DFT results

We ran r²SCAN+U on FeNi15Sr16O48 in Cm (remark: the magnetic order is undecided) and found that its maximum atomic magnetic moment μ_max is 1.82 μ_B, its net magnetization is 0.02 T and its energy gain of the FM state over the most stable alternative spin configuration is 0.0 meV per magnetic atom.
When a neutral vacant selenium site in Sc3Te2Se in C2/m is calculated with r2SCAN, the total magnetic moment change ΔM upon vacancy formation is 5.86 μ_B.
We ran r2SCAN on Ta3Al2C in P4132 (at 600 K) (remark: metallic, and in good metals electrons carry most of the heat; by r2SCAN, their part is 10 W/(m K) at 300 K; the lattice part leaves out scattering by electrons, so may be too high) and found that its lattice thermal conductivity is 5.6 W/(m·K), its κL (isotopically pure) is 5.6 W/(m·K), its phonon thermal conductivity for a grain size of 100 nm is 3.4 W/(m·K), its lattice contribution to the thermal diffusivity is 2.1 mm²/s, its constant-volume heat capacity is 2.69 MJ/(m³ K) and its mode-heat-capacity-weighted average anharmonic linewidth as a percentage of frequency is 1.6.
We ran r²SCAN+rVV10 on PdPoCl2 in P21/m and found that its calculated smallest direct band-gap energy Eg,dir is 1.33 eV and its calculated Eg (with SOC) is 0.91 eV.
We ran HSE06 on CsBaCo2Br8 in P-1 and found that its largest sphere-integrated Co moment magnitude is 2.62 μ_B and its largest sphere-integrated Br moment magnitude is 0.34 μ_B.
When Ga2La3Si in Pnma is calculated with r2SCAN, the density of states at the Fermi energy is 0.58 per eV per atom.
When the a-HfO2–crystalline TiWC2 interface, with 4.5 interfacial O atoms per nm² is calculated with r2SCAN (remark: a learned potential made the glass), the metal work function after separation from the dielectric is 5.254 eV.
We ran HSE06 on lithium interstitial migration in gallium nitride (+1 charge state) (remark: this method missed its lab check) and found that its Em along [0 0 1] is 1.18 eV.
When Zn7MgO8 in P3m1 (at a temperature of 300 K) is calculated with r2SCAN, the lattice thermal conductivity is 29 W/(m·K), the κL (isotopically pure) is 31 W/(m·K), the phonon thermal conductivity for a grain size of 100 nm is 13 W/(m·K), the lattice contribution to the thermal diffusivity is 10 mm²/s, the constant-volume heat capacity is 2.78 MJ/(m³ K) and the mode-heat-capacity-weighted average anharmonic linewidth as a percentage of frequency is 0.90.
We ran r²SCAN+rVV10 with HSE06 band edges on the MgAl2S4/antimonene vdW heterojunction and found that its electron barrier from the bottom layer into the top layer is 0.429 eV.
We ran r2SCAN on MgFePt6 in P4/mmm and found that its average volume of magnesium atoms by Bader partitioning is 4.9 Å3, its average volume of iron atoms by Bader partitioning is 9.4 Å3 and its average volume of platinum atoms by Bader partitioning is 17.5 Å3.
We ran r2SCAN on ruthenium diboride in Pmmn and found that its unscreened plasma frequency is 3.6 eV, its root-mean-square Fermi velocity is 0.50 ×10⁶ m/s, its ω_log is 30 meV, its Allen–Dynes root-mean-square phonon frequency ω2 is 44 meV, its product λ⟨ω²⟩ of electron-phonon coupling strength and mean-square phonon energy is 770 meV² and its phonon energy at 50% of the integrated e-ph coupling strength λ is 25 meV.
When PdMnSb4 in P2/m is calculated with r2SCAN, the G is 30 GPa and the Young's modulus is 78 GPa.
We ran r²SCAN+rVV10 on Y2PbI2 in P-3m1 and found that its energy above the convex hull is 0.0 meV/atom, its atomisation energy per atom is 4.20 eV atom⁻¹, its crystal density is 5.96 g/cm^3 and its formation energy per atom including spin-orbit coupling is -1.264 eV atom⁻¹.
When AlFe14V in Cmmm is calculated with r2SCAN, the net magnetization is 2.06 T and the electron spin polarisation at εF is -23 %.
We ran r2SCAN on Rb2Ga2O(BO3)2 in P21/c and found that its r2SCAN band gap without spin-orbit coupling is 4.44 eV.